DFT results

compound; space group; theory; result
orthorhombic Rh3PtGe2; Pmc21, No. 26; r2SCAN; "partial DOS of Rh 4d states at EF per eV and Rh atom 0.99; partial DOS of Pt 5d states at EF per eV and Pt atom 0.49; partial DOS of Ge 4s states at EF per eV and Ge atom 0.039; partial DOS of Ge 4p states at EF per eV and Ge atom 0.18"
tetragonal BaMg2Ru2O7; I4/mmm, No. 139; r2SCAN; "partial DOS of Ba 5d states at EF per eV and Ba atom 0.011; partial DOS of Ru 4d states at EF per eV and Ru atom 0.61; partial DOS of O 2p states at EF per eV and O atom 0.077"
orthorhombic Ti12Al3Sb; Pmmm, No. 47; r2SCAN; "partial DOS of Ti 3d states at EF per eV and Ti atom 1.03; partial DOS of Al 3p states at EF per eV and Al atom 0.30; partial DOS of Sb 5s states at EF per eV and Sb atom 0.017; partial DOS of Sb 5p states at EF per eV and Sb atom 0.11"
La8Ge5Sb; I-4; r2SCAN; "partial DOS of La 5d states at EF per eV and La atom 1.05; partial DOS of La 4f states at EF per eV and La atom 0.075; partial DOS of Ge 4s states at EF per eV and Ge atom 0.009; partial DOS of Ge 4p states at EF per eV and Ge atom 0.10; partial DOS of Sb 5s states at EF per eV and Sb atom 0.007; partial DOS of Sb 5p states at EF per eV and Sb atom 0.068"
tetragonal Ta2Co5ZnB2; P4/mbm, No. 127; r2SCAN; "partial DOS of Ta 5d states at EF per eV and Ta atom 0.72; partial DOS of Co 3d states at EF per eV and Co atom 0.54; partial DOS of Zn 3d states at EF per eV and Zn atom 0.023; partial DOS of B 2p states at EF per eV and B atom 0.13"
Sc2VFe5B2; P4/mbm; r2SCAN; "partial DOS of Sc 3d states at EF per eV and Sc atom 0.44; partial DOS of V 3d states at EF per eV and V atom 0.37; partial DOS of Fe 3d states at EF per eV and Fe atom 0.76; partial DOS of B 2p states at EF per eV and B atom 0.11"
orthorhombic Ta2Nb3B6; Cmmm, No. 65; r2SCAN; "partial DOS of Ta 5d states at EF per eV and Ta atom 0.41; partial DOS of Nb 4d states at EF per eV and Nb atom 0.48; partial DOS of B 2p states at EF per eV and B atom 0.060"
tetragonal CoRh2Ir9; P4/mmm, No. 123; r2SCAN; "partial DOS of Co 3d states at EF per eV and Co atom 0.88; partial DOS of Rh 4d states at EF per eV and Rh atom 0.91; partial DOS of Ir 5d states at EF per eV and Ir atom 0.90"
orthorhombic FeCo4Zn2; Cmmm, No. 65; r2SCAN; "partial DOS of Fe 3d states at EF per eV and Fe atom 0.43; partial DOS of Co 3d states at EF per eV and Co atom 0.74; partial DOS of Zn 3d states at EF per eV and Zn atom 0.010"
La3GaO; Pm-3m; r²SCAN+rVV10; "partial DOS of La 5d states at EF per eV and La atom 0.68; partial DOS of La 4f states at EF per eV and La atom 0.12; partial DOS of Ga 4s states at EF per eV and Ga atom 0.011; partial DOS of Ga 4p states at EF per eV and Ga atom 0.13; partial DOS of O 2p states at EF per eV and O atom 0.028"
orthorhombic Ba8NiAu3; C222, No. 21; r2SCAN; "partial DOS of Ba 5d states at EF per eV and Ba atom 0.74; partial DOS of Ni 3d states at EF per eV and Ni atom 0.11; partial DOS of Au 5d states at EF per eV and Au atom 0.020"
orthorhombic Sc2Au8Al; Immm, No. 71; r2SCAN; "partial DOS of Sc 3d states at EF per eV and Sc atom 0.56; partial DOS of Au 5d states at EF per eV and Au atom 0.050; partial DOS of Al 3p states at EF per eV and Al atom 0.25"
trigonal AsTe2; P-3m1, No. 164; r²SCAN+rVV10; "partial DOS of As 4s states at EF per eV and As atom 0.087; partial DOS of As 4p states at EF per eV and As atom 0.22; partial DOS of Te 5s states at EF per eV and Te atom 0.030; partial DOS of Te 5p states at EF per eV and Te atom 0.65"
trigonal Nb3WCr8; P3m1, No. 156; r2SCAN; "partial DOS of Nb 4d states at EF per eV and Nb atom 0.72; partial DOS of W 5d states at EF per eV and W atom 0.90; partial DOS of Cr 3d states at EF per eV and Cr atom 0.96"
tetragonal SmPd2Ge2; I4/mmm, No. 139; r2SCAN; "partial DOS of Sm 5d states at EF per eV and Sm atom 0.70; partial DOS of Pd 4d states at EF per eV and Pd atom 0.35; partial DOS of Ge 4s states at EF per eV and Ge atom 0.049; partial DOS of Ge 4p states at EF per eV and Ge atom 0.35"
orthorhombic Y2As; Cmcm, No. 63; r²SCAN+rVV10; "partial DOS of Y 4d states at EF per eV and Y atom 0.85; partial DOS of As 4s states at EF per eV and As atom 0.006; partial DOS of As 4p states at EF per eV and As atom 0.070"